DFT results

| Compound | Symmetry | Theory | Result |
|---|---|---|---|
| rhombohedral Ge₂Te₃ | R3̄m, #166 | PBEsol | unit cell volume (hexagonal axes, Z = 3) 391.8 Å³; volume per atom 26.12 Å³ |
| Ag2CdGeO4 | Pmn21 | r2SCAN | volume of the unit cell (Z = 2) 237.6 Å³ |
| Ti2CN4 | P-3m1 | r2SCAN | unit cell volume 73.66 Å³; number of formula units Z 1 |
| HoPtSi | Pnma | PBEsol | unit cell volume (12 atoms) 216.6 Å³ |
| tetragonal PrRu₂Si₂ | I4/mmm, #139 | r2SCAN | volume of the unit cell (10 atoms) 175.1 Å³ |
| tetragonal InGa₂Sb₂As | I4̄m2, #119 | PET-OMAD-S (machine-learned potential) | conventional cell volume 340.7 Å³; number of formula units Z 2 |
| monoclinic TaNb₄Au | P2/m, #10 | r2SCAN | cell volume V 106.7 Å³; number of formula units Z 1 |
| tetragonal AgCuHgPbSe₄ | I4̄, #82 | PBEsol | volume of the unit cell (16 atoms) 423.1 Å³; volume per atom 26.44 Å³ |
| YAuAgGa | Imm2 | PET-OMat-S (machine-learned potential) | unit cell volume 159.0 Å³; number of formula units Z 2 |
| SrCaRuH6 | F-43m | r2SCAN | cell volume 405.5 Å³; number of formula units Z 4 |
| monoclinic AgBO₂ (silver metaborate) | C2/c, #15 | PET-OMAD-S (machine-learned potential) | volume of the unit cell (Z = 4) 192.8 Å³; volume per atom 12.05 Å³ |
| Sc2O | R-3m | r²SCAN+rVV10 | cell volume (hexagonal axes) 138.7 Å³; number of atoms in the cell 9 |
| BaAgP | P63/mmc | r²SCAN+rVV10 | cell volume V (6 atoms) 154.3 Å³ |
| HBO2 | Cc | r2SCAN | cell volume V 109.9 Å³; number of atoms in the cell 16 |
| monoclinic RuPSe | P2₁/c, #14 | r2SCAN | unit cell volume (12 atoms) 196.9 Å³ |
| příbramite (copper antimony diselenide) | - | PBE | conventional cell volume 393.2 Å³; number of atoms in the cell 16 |